Simulation summary

SrCuF$_{5}$ (C2/c, monoclinic)
functional: r2SCAN
n-type DOS effective mass: 9.1 m0
effective density of states in the conduction band at 300 K: 6.9e+20 cm^-3
energy offset of the next same-spin conduction band: 0.77 eV
effective mass of holes: 9.6 m0
valence band DOS mass: 13 m0
VB effective density of states at 300 K: 1.2e+21 cm^-3

Na$_{2}$YCl$_{5}$ (Cmcm, orthorhombic)
functional: r²SCAN+rVV10
n-type DOS effective mass: 5.3 m0
effective density of states in the conduction band at 300 K: 3e+20 cm^-3
energy difference between the first and second conduction bands: 0.00 eV
effective mass of holes: 2.6 m0
valence band DOS mass: 3.7 m0
VB effective density of states at 300 K: 1.8e+20 cm^-3

BaZn$_{2}$As$_{2}$ (P-3m1, trigonal)
functional: r2SCAN
n-type DOS effective mass: 0.39 m0
effective density of states in the conduction band at 300 K: 6.1e+18 cm^-3
energy difference between the first and second conduction bands: 0.50 eV
effective mass of holes: 0.35 m0
valence band DOS mass: 0.71 m0
VB effective density of states at 300 K: 1.5e+19 cm^-3

InCr$_{3}$Se$_{3}$ (P6$_{3}$/m, hexagonal)
functional: r2SCAN
n-type DOS effective mass: 1.2 m0
effective density of states in the conduction band at 300 K: 3.3e+19 cm^-3
energy offset of the next same-spin conduction band: 0.01 eV
effective mass of holes: 6.2 m0
valence band DOS mass: 8.7 m0
VB effective density of states at 300 K: 6.4e+20 cm^-3

Li$_{4}$Be$_{3}$(PO$_{4}$)$_{3}$Br (P-43n, cubic)
functional: r2SCAN
n-type DOS effective mass: 0.54 m0
effective density of states in the conduction band at 300 K: 9.9e+18 cm^-3
energy difference between the first and second conduction bands: 1.53 eV
effective mass of holes: 22 m0
valence band DOS mass: 24 m0
VB effective density of states at 300 K: 2.9e+21 cm^-3

Ba$_{2}$GeTe$_{2}$Se$_{2}$ (P2$_{1}$/m, monoclinic)
functional: r²SCAN+rVV10
n-type DOS effective mass: 1.6 m0
effective density of states in the conduction band at 300 K: 5.1e+19 cm^-3
energy difference between the first and second conduction bands: 0.29 eV
effective mass of holes: 0.56 m0
valence band DOS mass: 0.68 m0
VB effective density of states at 300 K: 1.4e+19 cm^-3

CaPd$_{3}$O$_{4}$ (Pm-3n, cubic)
functional: HSE06 + spin-orbit coupling
n-type DOS effective mass: 0.49 m0
effective density of states in the conduction band at 300 K: 8.5e+18 cm^-3
effective mass of holes: 1.1 m0
valence band DOS mass: 0.89 m0
VB effective density of states at 300 K: 2.1e+19 cm^-3

C$_{14}$H$_{8}$N$_{6}$O$_{2}$ (P2$_{1}$/c, monoclinic)
functional: r²SCAN+rVV10
n-type DOS effective mass: 5.3 m0
effective density of states in the conduction band at 300 K: 3e+20 cm^-3
energy difference between the first and second conduction bands: 0.00 eV
effective mass of holes: 8.4 m0
valence band DOS mass: 12 m0
VB effective density of states at 300 K: 1.1e+21 cm^-3

LiTlSnF$_{4}$ (P2$_{1}$/m, monoclinic)
functional: r2SCAN
n-type DOS effective mass: 2.4 m0
effective density of states in the conduction band at 300 K: 9.1e+19 cm^-3
energy difference between the first and second conduction bands: 0.41 eV
effective mass of holes: 1.6 m0
valence band DOS mass: 3.3 m0
VB effective density of states at 300 K: 1.5e+20 cm^-3

Mg$_{2}$ScO$_{2}$(BO$_{3}$) (Pbam, orthorhombic)
functional: r2SCAN
n-type DOS effective mass: 2.7 m0
effective density of states in the conduction band at 300 K: 1.1e+20 cm^-3
energy difference between the first and second conduction bands: 0.00 eV
effective mass of holes: 3.3 m0
valence band DOS mass: 6.0 m0
VB effective density of states at 300 K: 3.6e+20 cm^-3

C$_{28}$H$_{34}$N$_{4}$O$_{2}$ (P-1, triclinic)
functional: r²SCAN+rVV10
n-type DOS effective mass: 7.5 m0
effective density of states in the conduction band at 300 K: 5.1e+20 cm^-3
energy difference between the first and second conduction bands: 1.16 eV
effective mass of holes: 5.1 m0
valence band DOS mass: 4.8 m0
VB effective density of states at 300 K: 2.6e+20 cm^-3

Th$_{2}$TaNbN$_{6}$ (P2$_{1}$/c, monoclinic)
functional: r2SCAN
n-type DOS effective mass: 0.40 m0
effective density of states in the conduction band at 300 K: 6.4e+18 cm^-3
energy difference between the first and second conduction bands: 0.10 eV
effective mass of holes: 0.45 m0
valence band DOS mass: 0.67 m0
VB effective density of states at 300 K: 1.4e+19 cm^-3

KBa$_{3}$NpS$_{6}$ (R-3c, rhombohedral)
functional: r²SCAN+rVV10
n-type DOS effective mass: 7.2 m0
effective density of states in the conduction band at 300 K: 4.8e+20 cm^-3
energy offset of the next same-spin conduction band: 0.00 eV
effective mass of holes: 3.8 m0
valence band DOS mass: 3.1 m0
VB effective density of states at 300 K: 1.4e+20 cm^-3

RbCoRhSe$_{3}$ (P2$_{1}$/m, monoclinic)
functional: r2SCAN
n-type DOS effective mass: 3.9 m0
effective density of states in the conduction band at 300 K: 1.9e+20 cm^-3
energy offset of the next same-spin conduction band: 0.05 eV
effective mass of holes: 3.2 m0
valence band DOS mass: 4.7 m0
VB effective density of states at 300 K: 2.6e+20 cm^-3

Tl$_{2}$CuVCl$_{6}$ (P-3m1, trigonal)
functional: r²SCAN+U+rVV10
n-type DOS effective mass: 1.1 m0
effective density of states in the conduction band at 300 K: 3e+19 cm^-3
energy offset of the next same-spin conduction band: 1.80 eV
energy separation to the opposite-spin conduction band minimum: 1.36 eV
effective mass of holes: 12 m0
valence band DOS mass: 12 m0

Ga4SnSe7 (Pc)
functional: r²SCAN+rVV10
n-type DOS effective mass: 0.41 m0
effective density of states in the conduction band at 300 K: 6.6e+18 cm^-3
energy difference between the first and second conduction bands: 0.06 eV
effective mass of holes: 1.9 m0
valence band DOS mass: 2.6 m0
VB effective density of states at 300 K: 1.1e+20 cm^-3

C8H16BrCoN4O5 (P21/m)
functional: r²SCAN+rVV10
n-type DOS effective mass: 11 m0
effective density of states in the conduction band at 300 K: 9.4e+20 cm^-3
energy difference between the first and second conduction bands: 0.00 eV
effective mass of holes: 3.2 m0
valence band DOS mass: 4.2 m0
VB effective density of states at 300 K: 2.1e+20 cm^-3

CaRuO$_{4}$F (C2/m, monoclinic)
functional: r2SCAN
n-type DOS effective mass: 3.7 m0
effective density of states in the conduction band at 300 K: 1.8e+20 cm^-3
energy offset of the next same-spin conduction band: 0.35 eV
effective mass of holes: 48 m0
valence band DOS mass: 24 m0
VB effective density of states at 300 K: 2.9e+21 cm^-3

Cs2TeO3 (P321)
functional: r²SCAN+rVV10
n-type DOS effective mass: 2.6 m0
effective density of states in the conduction band at 300 K: 1.1e+20 cm^-3
energy difference between the first and second conduction bands: 0.64 eV
effective mass of holes: 3.8 m0
valence band DOS mass: 6.9 m0
VB effective density of states at 300 K: 4.6e+20 cm^-3

Ag$_{3}$PO$_{4}$ (Pmn2$_{1}$, orthorhombic)
functional: r2SCAN
n-type DOS effective mass: 0.42 m0
effective density of states in the conduction band at 300 K: 6.8e+18 cm^-3
energy difference between the first and second conduction bands: 2.68 eV
effective mass of holes: 3.9 m0
valence band DOS mass: 7.1 m0
VB effective density of states at 300 K: 4.7e+20 cm^-3

Tl$_{2}$CdGeBr$_{6}$ (R3, rhombohedral)
functional: r²SCAN+rVV10
n-type DOS effective mass: 0.76 m0
effective density of states in the conduction band at 300 K: 1.7e+19 cm^-3
energy difference between the first and second conduction bands: 1.76 eV
effective mass of holes: 0.86 m0
valence band DOS mass: 2.3 m0
VB effective density of states at 300 K: 8.7e+19 cm^-3

NaTl$_{2}$AgF$_{6}$ (R3, rhombohedral)
functional: r2SCAN
n-type DOS effective mass: 1.2 m0
effective density of states in the conduction band at 300 K: 3.2e+19 cm^-3
energy difference between the first and second conduction bands: 2.44 eV
energy offset between the first and second valence bands: 0.00 eV

CaMnPH (P4/nmm, tetragonal)
functional: r2SCAN
n-type DOS effective mass: 2.2 m0
effective density of states in the conduction band at 300 K: 8.4e+19 cm^-3
energy offset of the next same-spin conduction band: 0.00 eV
effective mass of holes: 1.1 m0
valence band DOS mass: 1.7 m0
VB effective density of states at 300 K: 5.6e+19 cm^-3

C$_{10}$H$_{10}$Cl$_{2}$O$_{3}$ (P2$_{1}$, monoclinic)
functional: r²SCAN+rVV10
n-type DOS effective mass: 4.3 m0
effective density of states in the conduction band at 300 K: 2.2e+20 cm^-3
energy difference between the first and second conduction bands: 0.07 eV
effective mass of holes: 4.9 m0
valence band DOS mass: 5.9 m0
VB effective density of states at 300 K: 3.6e+20 cm^-3